DFT results

crystal & symmetry & functional & ratio of the density of states at the Fermi level to its mean on the emptier side & mean density of states on the emptier side [per eV per atom] \\
\hline
Zr$_{2}$Zn & I4/mmm, #139 & r2SCAN & 1.028 & 0.92 \\